Simulation summary

monoclinic Cs4GeTe6 (No. 14) by r²SCAN+rVV10 => cell volume V 1906 Å³, number of atoms in the cell 44, volume per atom 43.32 Å³
tetragonal intermetallic ReSn4 (No. 139) by HSE12s => cell volume V (10 atoms) 245.5 Å³
monoclinic sodium titanium oxide (Na2Ti6O13) (No. 12) by DFT-HSE06 => cell volume V 508.6 Å³, number of formula units Z 2
rhombohedral F6SiSr (No. 166) by r²SCAN+rVV10 => cell volume V (hexagonal axes, Z = 3) 274.1 Å³
orthorhombic hafnium zirconium titanium silicide (HfZr2TiSi8) (No. 38) by DFT-r2SCAN => cell volume V 383.9 Å³, number of formula units Z 2
rhombohedral intermetallic Ti4Pt (No. 166) by PET-MAD-S 1.6 (machine-learned potential) => cell volume V (hexagonal axes) 243.7 Å³, number of atoms in the cell 15, volume per atom 16.25 Å³
rhombohedral In6S12Te (No. 148) by DFT-PBEsol => cell volume V (hexagonal axes) 1284 Å³, number of formula units Z 3
LiMnO2 (I41/a) by r²SCAN+U => cell volume V (Z = 8) 294.1 Å³, volume per atom 9.190 Å³
TiSn3Te4S4 (P2/m) by r²SCAN+rVV10 => cell volume V (12 atoms) 327.1 Å³
L12 Fe3Pt (No. 221) by MS2 => cell volume V (4 atoms) 50.12 Å³, volume per atom 12.53 Å³
monoclinic intermetallic NiRhCu8 (No. 10) by DFT-PBEsol => cell volume V (Z = 1) 114.8 Å³, volume per atom 11.48 Å³
rhombohedral yttrium indium aluminum nitride (Y4InAl2N7) (No. 160) by DFT-r2SCAN => cell volume V (hexagonal axes, 42 atoms) 525.9 Å³